When a Fm-3m MgO(100)/Pnma CaH2(001) stack is calculated with r2SCAN+rVV10, the W_sep is 0.859 J/m2, the minimum interfacial distance is 2.05 Å and the interfacial dipole is 0.0433 eV.
We ran DFT-r2SCAN on monoclinic Sc4GeBiSe2 (space group P2/m) and found that its ⟨ε_2^inter⟩ (800–2500 nm) is 8.1.
When CuAu5Bi (space group P4/mmm) is calculated with DFT-r2SCAN, the heat of formation is 0.0 eV per atom.
When trigonal thallium calcium mercury fluoride (Tl3Ca2HgF9) (space group P-3m1) is calculated with DFT-HSE06, the computed smallest direct band-gap energy E_g,dir is 5.17 eV, the computed E_g^SOC is 5.03 eV and the computed lowest direct energy gap with spin–orbit effects is 5.06 eV.
When a K_i center in hexagonal potassium hafnium hydride (K2HfH6) (space group P-62m) (chemical potentials set by the host's decomposition products) is calculated with r2SCAN with HSE06 band edges, the ΔE_f(q = +1) with the Fermi energy at the VBM is -0.10 eV, the ΔE_f(q = 0) with the Fermi energy at the VBM is 3.80 eV and the ΔE_f(q = -1) with the Fermi energy at the VBM is 9.23 eV.
When orthorhombic C4H5N2SCl (space group Cmcm) is calculated with r2SCAN+rVV10, the 3p-projected electron count per S site in the occupied bands is 4.3, the band center ε_3p − E_VBM of occupied S states is -1.16 eV, the 3p-projected electron count per Cl site in the occupied bands is 5.7 and the band center ε_3p − E_VBM of occupied Cl states is -1.09 eV.
When La6GeBi2Te3 (space group C2/m) is calculated with r2SCAN+rVV10, the Te 5s PDOS at E_F (states/eV/Te atom) is 0.003 and the Te 5p PDOS at E_F (states/eV/Te atom) is 0.056.
When monoclinic ordered Mg0.5Hg0.5SeO4 (space group C2/m) is calculated with DFT-r2SCAN, the nearest-neighbour bond length d(Se–O) is 1.62 Å, the nearest-neighbour bond length d(Mg–O) is 2.01 Å and the nearest-neighbour bond length d(Hg–O) is 2.15 Å.
When orthorhombic ordered MgS0.25Se0.75 (space group Amm2) (+3.6% equibiaxial strain in (001)) is calculated with GLLB-SC, the hole effective mass m_h* harmonically averaged over directions is 0.713 m0.
When cubic La-Ir compound La4Ir3 (space group I-43d) is calculated with DFT-r2SCAN, the unscreened free-carrier plasma energy ħω_p is 2.72 eV, the lowest-energy plasmon is 11.18 eV, the solar absorptivity of the opaque material is 45 %, the visible light transmittance of a 10 nm film is 20 % and the ⟨ε_2^inter⟩ (800–2500 nm) is 31.
We ran DFT-r2SCAN on triclinic bismuth manganese indium sulfide (BiMnIn2S6) (space group P-1) and found that its mean atomic volume is 24 A^3/atom.
We ran r2SCAN+rVV10 on tetragonal CuInSi2As4 (space group I-4) and found that its heat of formation is -0.2 eV per atom.
We ran r2SCAN+rVV10 on monoclinic OsOCl4 (space group P21/c) and found that its mean Bader basin volume V_Bader of Os is 13.5 Å^3, its mean Bader basin volume V_Bader of O is 16.2 Å^3 and its mean Bader basin volume V_Bader of Cl is 27.8 Å^3.
When amorphous Si:H (92 at.% Si and 8 at.% H, density 2.391 g/cm³) is calculated with r2SCAN+rVV10 (remark: a learned potential made the glass), the cell pressure is 4.3 GPa.
We ran r2SCAN+rVV10 on orthorhombic gold indium sulfide (AuInS2) (space group Ibam) and found that its shear modulus is 13.4 GPa, its Young's modulus (Y) is 34.9 GPa, its Poisson's ratio (μ) is 0.30, its crystallographic density D_x is 6.56 g/cm³, its bulk modulus is 26.8 GPa and its universal elastic anisotropy index is 2.1.
We ran r2SCAN+rVV10 on rhombohedral Ba-Ni-Cu compound Ba2Ni2Cu (space group R-3m) and found that its magnitude of e²qQ/h at the Ni site is 26.5 MHz, its position of the highest-frequency peak in the nickel NQR spectrum is 13.3 MHz, its main component V_zz of the EFG tensor at Cu is 6.18 ×10²¹ V/m², its Cu quadrupolar asymmetry parameter η_Q is 0.00, its magnitude of e²qQ/h at the Cu site is 32.9 MHz and its position of the highest-frequency peak in the copper NQR spectrum is 16.4 MHz.
When Y2Zn7Ga (space group P-4m2) is calculated with DFT-r2SCAN, the shear modulus is 40.4 GPa, the Young's modulus (Y) is 105 GPa, the Poisson's ratio (μ) is 0.30, the crystallographic density D_x is 6.61 g/cm³, the bulk modulus is 86.4 GPa and the universal elastic anisotropy index is 0.25.
We ran DFT (LDA) on tetragonal ordered Mg0.4Cd0.2Zn0.4Se (space group I-4m2) and found that its computed electronic band gap is 1.3 eV.
We ran HISS on cubic Ba-Ca-Au-Ag compound BaCaAuAg (space group F-43m) and found that its DOS within ~0.2 eV of E_F is 0.628 states/eV per atom, its avg. Fermi velocity v_F is 5.779 10⁵ m/s, its Voigt–Reuss–Hill shear modulus is 8.63 GPa, its modulus of elasticity (Hill average) is 23.69 GPa, its stiffness matrix element C11 is 51.37 GPa and its stiffness matrix element C12 is 20.78 GPa.
We ran DFT-r2SCAN on tetragonal BaEuAg2S2F2 (space group P4mm) and found that its 4f-projected electron count per Eu site in the occupied bands is 6.8, its DOS-weighted average of E − E_F over occupied Eu 4f states is -0.15 eV, its 3p-projected electron count per S site in the occupied bands is 5.0, its DOS-weighted average of E − E_F over occupied S 3p states is -4.22 eV, its 2p-projected electron count per F site in the occupied bands is 5.6 and its DOS-weighted average of E − E_F over occupied F 2p states is -6.95 eV.
We ran DFT-r2SCAN on Ni5Al2Ge (space group I4/mmm) (remark: metallic, and in good metals electrons carry most of the heat) and found that its K/μ is 2.65, its longitudinal sound velocity is 6.12 km/s, its shear sound velocity is 3.06 km/s, its Debye sound velocity v_D is 3.44 km/s, its T_Debye is 454 K and its minimum lattice thermal conductivity κ_min is 1.3 W/(m·K).
We ran r2SCAN+U on monoclinic Ni5(PO4)2(P2O7)2 (space group P21/c) and found that its mean atomic volume is 12 A^3/atom.
When orthorhombic Re-Rh compound ReRh2 (space group Cmcm) (7.5 GPa) is calculated with DFT-r2SCAN, the mean atomic volume is 14 A^3/atom.
We ran r2SCAN+U on tetragonal strontium iron titanium oxide (Sr3FeTiO7) (space group I4mm) and found that its shear modulus is 85.4 GPa, its Young's modulus (Y) is 214 GPa, its Poisson's ratio (μ) is 0.25, its crystallographic density D_x is 5.21 g/cm³, its bulk modulus is 146 GPa and its universal elastic anisotropy index is 0.03.